Ba2Cu2ZrS5 [C2/m] | DFT (r2SCAN) | strongest infrared line 123 cm-1 | strongest infrared line's intensity 1176 km/mol | total infrared intensity 4217 km/mol | highest polar longitudinal frequency 334 cm-1
ordered Sn$_{0.5}$Si$_{3.5}$C [Cm, #8] | DFT (r2SCAN) | energy of formation 0.24 eV/atom
C$_{10}$H$_{22}$O$_{2}$ [P2$_{1}$/c, #14] | r²SCAN+rVV10 | elastic constant (C11) 20.2 GPa | elastic constant (C12) 8.4 GPa | elastic constant (C13) 14.2 GPa | elastic constant (C22) 33.6 GPa | elastic constant (C23) 8.9 GPa | elastic constant (C33) 22.9 GPa
BaPtZn [P6$_{3}$/mmc, #194] | DFT (r2SCAN) | width of hyperbolic range 0.00 eV | mean interband ε2 from 800 to 2500 nm 22
La$_{2}$(SeO$_{3}$)$_{3}$ (lanthanum selenite) [Pnma, #62] | DFT (r2SCAN) | electronic permittivity 3.57 | ionic permittivity 8.11 | refractive index 1.89 | birefringence 0.045 | reflectance below the gap 0.095 | electronic polarisability 23.7 Å³ per formula unit
CaIrGaSn [Cmc2$_{1}$, #36], Bi substitutional on Sn (BiSn), 1-in-8 replacement | DFT (r2SCAN) | lattice constant a 4.279 Å | lattice constant b 10.65 Å | lattice constant c 7.287 Å | mean distance from the doped site to its 12 nearest neighbours 3.137 Å | change in volume per atom 0.602 %
Ca$_{6}$Al$_{7}$O$_{16}$F [I-42d, #122] | r²SCAN shifted to the HSE06 gap | refractive index at long wavelengths 1.60 | electronic permittivity 2.55 | refractive index at 589 nm 1.61 | birefringence at long wavelengths 0.002 | birefringence at 589 nm 0.002 | Abbe number 56; vs lab value: Ca6Al7O16F (cubic, I-43d): refractive index = 1.601 (at 589 nm)
LiF (lithium fluoride) [Fm-3m, #225] | DFT (r2SCAN) (remark: a coarse k-mesh leaves it low) | electronic permittivity 2.0; vs lab value: electronic permittivity = 1.92 (rocksalt, long-wavelength electronic)
amorphous tungsten-boron-nitrogen (50 at.% W, 40 at.% B and 10 at.% N) | DFT (r2SCAN) (remark: a learned potential made the glass; this method failed its lab check) | total thermal conductivity (600 K) 8.13 W/(m K)
cubic perovskite strontium molybdate(IV), (210) facet, MoO$_{2}$-terminated, with SrO beneath | DFT (r2SCAN) | work function 3.22 eV
AsS2 [P21], Ir substituting for As (site 3 of 4), 1 in 8 | hybrid DFT (HSE06) | theoretical widest gap near the Fermi level 1.388 eV | theoretical gap between filled and empty levels 1.388 eV
Sr$_{2}$Al$_{2}$GeO$_{7}$ [P2$_{1}$, #4] | DFT (r2SCAN) | bulk over shear modulus 1.93 | longitudinal sound speed 6.42 km/s | transverse sound speed 3.55 km/s | mean sound speed 3.96 km/s | Debye temperature 490 K | minimum lattice thermal conductivity 1.3 W/(m K)